When AuCu3-type Pt3Lu is calculated with r²SCAN, the unit cell volume is 66.52 Å³ and the number of atoms in the cell is 4.
We ran r²SCAN on Cs4MgAs2 [R-3m] and found that its unit cell volume (hexagonal axes, Z = 3) is 1033 Å³.
We ran r2SCAN+U on LiCuO [I4/mmm] and found that its unit cell volume (24 atoms) is 270.5 Å³.
When trigonal YKS2 [P-3m1] is calculated with vdW-DF2, the unit cell volume (Z = 1) is 110.7 Å³ and the volume per atom is 27.68 Å³.
When tetragonal ZnBeGe2As4 [I-4] is calculated with r²SCAN, the unit cell volume (Z = 2) is 338.7 Å³ and the volume per atom is 21.17 Å³.
When BaMn3O4 [P21] is calculated with r2SCAN+U, the unit cell volume is 253.1 Å³ and the number of atoms in the cell is 16.
We ran HSE on monoclinic AuAgK2Rb2As2 [Pm] and found that its unit cell volume (Z = 2) is 511.4 Å³.
When NaMg3ZnPAs2 [Pmm2] is calculated with GGA-PBEsol, the unit cell volume (8 atoms) is 176.9 Å³ and the volume per atom is 22.11 Å³.
When FeRh4Zn2Sn [P4/mmm] is calculated with MACE-MPA-0 (machine-learned potential), the unit cell volume is 116.2 Å³ and the number of atoms in the cell is 8.
We ran MS-PBEl on hexagonal PtRhTa [P63/mmc] and found that its unit cell volume is 93.42 Å³ and its number of atoms in the cell is 6.
We ran r2SCAN+U on trigonal TiHg2RbF6 [P312] and found that its unit cell volume is 193.7 Å³ and its number of atoms in the cell is 10.
When tetragonal Zn5Ni4Cu [P4/mmm] is calculated with MACE-MPA-0 (machine-learned potential), the unit cell volume (10 atoms) is 122.7 Å³.
We ran PBE+U on monoclinic Mn3Cd2O8 [C2/m] and found that its unit cell volume (26 atoms) is 308.4 Å³.
When monoclinic C18H16O2 [P21/c] is calculated with rVV10 (remark: doubtful: the cell isn't fully relaxed), the unit cell volume is 628.1 Å³, the number of atoms in the cell is 72 and the volume per atom is 8.723 Å³.
When Ca2TaNbN4 [P2/m] is calculated with r²SCAN, the unit cell volume is 96.56 Å³ and the number of formula units Z is 1.
When MgAg3Zn2 [Cmmm] is calculated with r²SCAN, the unit cell volume is 194.9 Å³ and the number of atoms in the cell is 12.